{"formula": "ScHgGaAl", "sg": "Pmmm", "xc": "r2SCAN", "enthalpy of formation [eV per atom]": -0.40}